Simulation summary

Gd2RuO6 (space group C2/c); r2SCAN; net magnetization 0.00 μB per atom
CsRbSeO3 (space group P-3m1); r2SCAN; average atomic basin volume of cesium from Bader analysis 35.9 Å3; average atomic basin volume of rubidium from Bader analysis 25.8 Å3; average atomic basin volume of selenium from Bader analysis 20.5 Å3; average atomic basin volume of oxygen from Bader analysis 18.1 Å3
Ga2PBi (space group I-42d), (110) surface, 6.2 Å film; r2SCAN (remark: doubtful: the gap is so narrow that the bands may be crossed or inverted); theoretical band-gap energy 0.09 eV
Pt2P (space group P4/mmm); r2SCAN; crystallographic density D_x 14.68 g cm⁻³; average nearest-neighbor distance ⟨d_NN⟩ 2.512 Å; lattice parameter a 3.825 Å; cell length c 3.256 Å; mean Pt-site bond distance (CN = 4) 2.512 Å
amorphous B0.6Ta0.4O1.9 on GaN; r²SCAN with hybrid band edges (remark: a learned potential made the glass); VBO (GaN relative to B0.6Ta0.4O1.9) 1.749 eV
Ir3Rh3Pt2Al8 (space group Fmm2), Fmm2 order with 57% unlike pairs; HSE06; mean density of states in a window of roughly ±0.4 eV centred on E_F 0.202 states/eV per atom
Pt7Sn8TcS8 (space group P1); r²SCANh; crystallographic density D_x 9.49 g cm⁻³; formation energy with respect to competing phases 63 meV/atom
AuAsS (space group Pca21); r²SCAN and r²SCAN+rVV10; electronic contribution to the dielectric constant 14.2; ionic dielectric constant 1.98; refractive index n 3.77; birefringence Δn 1.328; sub-bandgap reflectance 0.337; high-frequency polarizability α_∞ 12.8 Å³ per formula unit
La2MgCu3Ge4 (space group P-4m2); r2SCAN; PDOS(E_F) of lanthanum 5d orbitals per eV per atom of La 0.33; PDOS(E_F) of lanthanum 4f orbitals per eV per atom of La 0.087; PDOS(E_F) of copper 3d orbitals per eV per atom of Cu 0.14; PDOS(E_F) of germanium 4s orbitals per eV per atom of Ge 0.027; PDOS(E_F) of germanium 4p orbitals per eV per atom of Ge 0.36
BiPdIn2S6 (space group P21/m); r²SCAN+rVV10; Bi-site V_zz -25.7 ×10²¹ V/m²; bismuth electric field gradient (EFG) asymmetry parameter 0.43; modulus of the bismuth nuclear quadrupole coupling e²Qq/h 262 MHz; maximum bismuth nuclear quadrupole resonance (NQR) frequency 43.0 MHz
TaMoN(001) contact on Sc2Si2O7(010); r²SCAN+rVV10 with HSE06 band edges (remark: this method failed a lab check: a barrier's change between two metals on one substrate); E_c − E_F at the interface 1.53 eV; E_F − E_v at the interface 4.85 eV
(0001)-oriented Pt2Zr5N4 surface (space group P-3m1); r2SCAN; surface formation energy 1.18 J m-2
Hf5TiC5 (space group C2/m); r2SCAN; (ρλ)_max (worst transport axis) 27.7 ×10⁻¹⁶ Ω m²
Zr6Sn2C (space group Fm-3m); r2SCAN; electronic density of states N(E_F) with SO coupling 0.35 per eV per atom
SiN (space group P63/mmc); r2SCAN; net magnetization 0.00 μB per atom
LaCu3S3 (space group R-3); r²SCAN shifted to the HSE06 gap; static index of refraction (electronic only) 2.84; electronic contribution to the dielectric constant 8.06; optical constant n at 589 nm 3.24; long-wavelength birefringence 0.165; birefringence (λ = 589 nm) 0.301; photon energy at which the direct absorption coefficient reaches 1 μm⁻¹ 2.49 eV